Simulation summary

Within DFT-r2SCAN, MoTiAs (P-62m, no. 189) is found to have a plasma frequency of 2.23 eV, a rms Fermi velocity of 2.94 ×10⁵ m/s, a resistivity times mean free path of 31.5 ×10⁻¹⁶ Ω m², a lowest plasma frequency of 1.74 eV, a highest plasma frequency of 2.98 eV and a resistivity times mean free path along best axis of 17.7 ×10⁻¹⁶ Ω m².

Within DFT-r2SCAN, ZrMgY2O6 (P2_1/c, no. 14) (at T = 300 K) is found to have a frequency below which heat is carried (50%) of 64 cm-1 and a frequency below which heat is carried (90%) of 224 cm-1.

Within r2SCAN+D3(BJ)-ATM, ordered Ba0.5Ca0.5Ga2O4 (Imm2, no. 44) (at 5 GPa) is found to have a mean electronic relative permittivity of 3.353 and a long-wavelength refractive index (mean over directions) of 1.831.

Sc4Ru2CuZn (R-3m) was studied in DFT-r2SCAN, where its colour CIELAB (L*) equals 75, its colour CIELAB (a*) equals -5, its colour CIELAB (b*) equals 3 and its colour CIELAB (C*) equals 5.

Within DFT-PBEsol, Nb8TaZr3 (R3m, no. 160) (ε_biax = +1% in the (10-10) plane, all other strains zero) is found to have a density of states within about 0.4 eV of the Fermi level of 1.467 states/eV per atom, an energy relative to the unstrained cell of 4.098 meV/atom and a mean in-plane stress, positive in tension of 3.245 GPa.

Zr4Hf3P8 (C2/m, no. 12) was studied in DFT-r2SCAN, where its states at the Fermi level equals 0.36 per eV per atom.

Within r2SCAN+rVV10, ZnSiP (Cm) (at 600 K) is found to have a median speed (heat carriers along the best direction) of 2.9 km/s and a median lifetime (heat carriers along the best direction) of 2.8 ps.

Hg3Sr3Sb4 (I-43d, no. 220) (temperature: 300) was studied in Boltzmann equation in r2SCAN, where its mean lattice thermal conductivity at 300 K by the Boltzmann equation in r2SCAN equals 0.46 W/(m K), its lattice thermal conductivity in its worst direction at 300 K by the Boltzmann equation in r2SCAN equals 0.46 W/(m K), its ratio of the best direction's lattice thermal conductivity to the worst's at 300 K by the Boltzmann equation in r2SCAN equals 1.00, its mean width of the phonons, as a share of their frequency, at 300 K by the Boltzmann equation in r2SCAN equals 4.23 % and its share of the lattice thermal conductivity that is tunnelling between modes at 300 K by the Boltzmann equation in r2SCAN equals 26.39 %.

The (101) surface of SnNi2Ho6 (Immm, no. 71) (terminated by Sn over HoNi and, on the other side, terminated by HoNi over 2 Ho) was studied in DFT-r2SCAN, where its mean surface energy equals 1.18 J/m² and its mean tensile surface stress averaged over directions equals 0.5 N/m.

Ge5SSe2Te2 (R3m) (+1% biaxial strain in the (0001) plane) was studied in DFT-r2SCAN, where its lowest optical phonon at the zone centre (negative if imaginary) equals 34.31 cm⁻¹.

Within r2SCAN+rVV10, AgYSrTe3 (Pnma, no. 62) (at T = 300 K) is found to have a frequency below which heat is carried (50%) of 26 cm-1 and a frequency below which heat is carried (90%) of 95 cm-1.

The (112) surface of Cr3NaO8 (C2/m, no. 12) (terminated by O over O) was studied in r2SCAN+U, where its filled surface states above valence top equals 0.33 eV and its tensile surface stress averaged over directions equals 0.2 N/m.

the CsCl-type YbIn(110)/D03 LaMg3(110) interface was studied in r2SCAN+rVV10, where its work of separation equals 1.94 J/m², its shortest distance across equals 3.16 Å and its contact potential equals 0.13 eV.

Within DFT-r2SCAN, YbBe2H6 (P-1) is found to have a colour CIELAB (L*) of 39, a colour CIELAB (a*) of 1, a colour CIELAB (b*) of 1 and a colour CIELAB (C*) of 2.

Rh7Mg4P6 (Im-3m, no. 229) was studied in DFT-r2SCAN, where its interband ε2 (0.5 eV) equals 25, its interband ε2 (0.75 eV) equals 22, its interband ε2 (1 eV) equals 26, its interband ε2 (1.25 eV) equals 17, its interband ε2 (1.5 eV) equals 21 and its interband ε2 (2 eV) equals 31.

Cu2EuBaSe2F2 (P4mm, no. 99) (1:1 superlattice) was studied in MS-PBEl, where its net moment equals 0.9 μB/atom.

Within Meep, on r2SCAN with the gap of G0W0 from r2SCAN, TaTiGaO6 (P4_2nm, no. 102) (gap: G0W0, wavelength: 193, period: 100, width: 30, height: 150) is found to have a wire-grid extinction ratio at 193 nm of 34.3 dB and a wire-grid transmittance at 193 nm of 29 %.

A Mg dopant on an Y site (Mg_Y) in YAM (yttrium aluminum monoclinic) (Wyckoff position 4e at (0.34, 0.13, 0.94)) was studied in r2SCAN with HSE06 band edges (remark: further charges may be stable), where its zero phonon line (electron capture at charge 0) equals 4.51 eV, its relaxation energy (electron capture at charge 0) equals 1.31 eV, its mean phonon energy (electron capture at charge 0) equals 59 meV, its lower bound on the Huang Rhys factor (electron capture at charge 0) equals 22.2, its classical barrier to nonradiative capture (electron capture at charge 0) equals 1.95 eV and its emission peak if radiative (electron capture at charge 0) equals 3.20 eV.

Within GFN1-xTB (tight binding), NbS2 (niobium disulphide) (R-3m, no. 166) is found to have a density of states within about 0.2 eV of the Fermi level of 1.089 states/eV per atom, a mean Fermi velocity of 1.934 10⁵ m/s, an elastic constant C11 of 82.22 GPa, an elastic constant C12 of 15.92 GPa, an elastic constant C13 of 23.29 GPa and an elastic constant C33 of 140.8 GPa.

Electrons in the conduction band of LiH3As2O7 (C2/m, no. 12) was studied in HSE06 + spin-orbit coupling, where its highest power factor over relaxation time (300 K) equals 3.0 ×10¹⁰ W/(m K² s), its highest power factor over relaxation time (600 K) equals 8.2 ×10¹⁰ W/(m K² s) and its highest power factor over relaxation time (900 K) equals 14 ×10¹⁰ W/(m K² s).

ordered Rb0.5K1.5ZnPb (Pm, no. 6) was studied in r2SCAN + spin-orbit coupling, where its valence spin splitting equals 11 meV and its conduction spin splitting equals 11 meV.

C20H10CoN12 (P-1, no. 2) was studied in r2SCAN+rVV10, where its elastic constant (C24) equals -3.2 GPa, its elastic constant (C25) equals -3.2 GPa, its elastic constant (C26) equals 4.1 GPa, its elastic constant (C34) equals -1.4 GPa, its elastic constant (C35) equals -6.0 GPa and its elastic constant (C36) equals 3.8 GPa.

A neutral Cu-site vacancy (V_Cu) in Cu2AgPS4 (Pmn2_1, no. 31) (Cu-rich regime) was studied in DFT-r2SCAN, where its defect formation energy equals 0.4 eV.

Within DFT-r2SCAN, the (122) surface of Ti3Mo13 (Amm2) is found to have a surface energy of 3.2 J/m2.